{"compound": "SrCuSn", "space_group": "#194", "method": "HSE06", "lowest optical phonon at the zone centre (negative if imaginary) [cm⁻¹]": 54.54}